crystal, space group, functional, colour CIELAB (L*), colour CIELAB (a*), colour CIELAB (b*), colour CIELAB (C*)
NiAl₁₄, P4₂/mnm, DFT-r2SCAN, 95, 0.00, 1, 1
La₂NiGe₃, Fmmm, DFT-r2SCAN, 75, 0.00, 5, 5